First-principles data

crystal & symmetry & method & result \\
\hline
β-NaFeO2-type MgSiN$_{2}$ & - & r2SCAN meta-GGA & one-dimensional root-mean-square displacement of nitrogen at 0 K 4.9 pm; one-dimensional root-mean-square displacement of nitrogen at 300 K 6.1 pm; one-dimensional root-mean-square displacement of magnesium at 0 K 4.9 pm; one-dimensional root-mean-square displacement of magnesium at 300 K 6.8 pm; one-dimensional root-mean-square displacement of silicon at 0 K 3.8 pm; one-dimensional root-mean-square displacement of silicon at 300 K 5.1 pm \\
tetragonal Rb$_{2}$CaH$_{4}$ & I4/mmm & r2SCAN meta-GGA & one-dimensional root-mean-square displacement of hydrogen at 0 K 17.6 pm; one-dimensional root-mean-square displacement of hydrogen at 300 K 21.3 pm; one-dimensional root-mean-square displacement of calcium at 0 K 5.5 pm; one-dimensional root-mean-square displacement of calcium at 300 K 11.4 pm; one-dimensional root-mean-square displacement of rubidium at 0 K 5.7 pm; one-dimensional root-mean-square displacement of rubidium at 300 K 15.7 pm \\
stannite CuZn$_{2}$InS$_{4}$ & - & r2SCAN meta-GGA & one-dimensional root-mean-square displacement of indium at 0 K 4.0 pm; one-dimensional root-mean-square displacement of indium at 300 K 9.7 pm \\
wollastonite (CaSiO$_{3}$) & P$\bar{1}$ & r2SCAN meta-GGA & one-dimensional root-mean-square displacement of oxygen at 0 K 5.9 pm; one-dimensional root-mean-square displacement of oxygen at 300 K 9.3 pm; one-dimensional root-mean-square displacement of silicon at 0 K 4.1 pm; one-dimensional root-mean-square displacement of silicon at 300 K 6.9 pm; one-dimensional root-mean-square displacement of calcium at 0 K 4.7 pm; one-dimensional root-mean-square displacement of calcium at 300 K 8.1 pm \\